[r2SCAN meta-GGA] InB4P2As3 in Imm2: unit-cell volume (20 atoms) = 299.1 Å³
[r2SCAN meta-GGA] Na3Ca2BiO6 in Fddd: unit-cell volume = 1284 Å³, number of atoms in the cell = 96, volume per atom = 13.38 Å³
[SevenNet-0 (machine-learned potential)] TiVO4 in I41md: unit-cell volume = 253.5 Å³, number of formula units Z = 4, volume per atom = 10.56 Å³
[HSE06+D3] NaGaSe2 in I4/mcm: unit-cell volume (Z = 4) = 341.9 Å³
[r2SCAN meta-GGA] CsMg3CdBi3 in Pmm2: unit-cell volume (Z = 1) = 271.4 Å³
[r2SCAN+rVV10] SrMo6Se5S in Pm: unit-cell volume (Z = 1) = 286.0 Å³
[r2SCAN+rVV10] LiZnPSe4 in I-4: unit-cell volume = 340.1 Å³, number of formula units Z = 2
[r2SCAN+U] Li2MnGeO4 in Pmn21: unit-cell volume (Z = 2) = 178.1 Å³, volume per atom = 11.13 Å³
[DFT-LDA] MgO (magnesium oxide) in P42/mnm: unit-cell volume (Z = 4) = 96.18 Å³
[r2SCAN meta-GGA] KTl3Zn2F8 in P-3m1: unit-cell volume (14 atoms) = 262.9 Å³, volume per atom = 18.78 Å³
[SCAN] ordered SrTe0.75S0.25 in Pm-3m: unit-cell volume = 282.8 Å³, number of atoms in the cell = 8, volume per atom = 35.35 Å³
[PET-OMAD-S (machine-learned potential)] TiO2 (titanium dioxide) in Pnma: unit-cell volume (Z = 4) = 198.0 Å³
[DFT (PBEsol)] SrAgCrTe3 in P21/m: unit-cell volume = 311.8 Å³, number of formula units Z = 2, volume per atom = 25.99 Å³
[PET-OMAD-S (machine-learned potential)] TiMoC in P3m1: unit-cell volume (3 atoms) = 36.77 Å³, volume per atom = 12.26 Å³
[vdW-DF3-opt1] Hf2PtS6 in P-3m1: unit-cell volume = 185.6 Å³, number of atoms in the cell = 9
[DFT-LDA] Ba3SrBiSb in Imm2: unit-cell volume = 474.9 Å³, number of atoms in the cell = 12
[SevenNet-l3i5 (machine-learned potential)] SrAl2HfO6 in P4/mmm: unit-cell volume (Z = 1) = 102.0 Å³
[PET-MAD-S 1.6 (machine-learned potential)] Cd5SSe2Te2 in Cm: unit-cell volume (20 atoms) = 609.6 Å³
[r2SCAN meta-GGA] ZrFeCo4Al2 in I41/amd: unit-cell volume (32 atoms) = 402.6 Å³
[DFT-LDA] ZnSiN2 (zinc silicon nitride) in P-6m2: unit-cell volume (4 atoms) = 44.77 Å³
[DFT-LDA] Ti4S2Se5Te in P3m1: unit-cell volume = 236.4 Å³, number of atoms in the cell = 12
[r2SCAN+rVV10] Li2SnGeS4 in I-42m: unit-cell volume (16 atoms) = 321.3 Å³
[DFT (PBE)] Ta4Nb2Ni7 in R-3m: unit-cell volume (hexagonal axes, Z = 3) = 543.7 Å³
[r2SCAN meta-GGA] Sc5RhNi4 in P4/mmm: unit-cell volume = 158.5 Å³, number of formula units Z = 1
[B3LYP] A15 trichromium silicide: unit-cell volume = 118.4 Å³, number of formula units Z = 2
[r2SCAN+U+rVV10] Ni3SnO5 in Cm: unit-cell volume (18 atoms) = 192.2 Å³
[AM05] Al3BAs4 in Cm: unit-cell volume = 327.3 Å³, number of atoms in the cell = 16
[r2SCAN+rVV10] CuInHfTe3 in Cmcm: unit-cell volume = 645.6 Å³, number of formula units Z = 4
[r2SCAN+rVV10] NaVMoO6 in P21/m: unit-cell volume (18 atoms) = 228.6 Å³
[r2SCAN meta-GGA] Lu2PtAl3 in P63/mmc: unit-cell volume = 220.0 Å³, number of atoms in the cell = 12, volume per atom = 18.33 Å³
[DFT (PBE)] Mn3Al in I4/mmm: unit-cell volume (Z = 2) = 100.4 Å³, volume per atom = 12.55 Å³
[GFN1-xTB (tight binding)] TiMoS4 in P-6m2 (remark: doubtful: it relaxed to a cell whose proportions differ from the given one's by over 8%): unit-cell volume = 105.7 Å³, number of atoms in the cell = 6